First-principles data

formula & theory & remark & out-of-plane electronic dielectric constant of the film \\
\hline
Fm-3m Ir(111) covered by P-1 HfZrO$_4$(110) & r2SCAN+rVV10 & this method missed its lab check & 4.84 \\
Im-3m Ta(100) covered by P4$_2$/nmc ZrO$_2$(001) & r2SCAN+rVV10 & this method missed its lab check & 4.70 \\
Fm-3m Ir(100) covered by Ia-3 La$_2$O$_3$(110) & r2SCAN+rVV10 & this method missed its lab check & 4.03 \\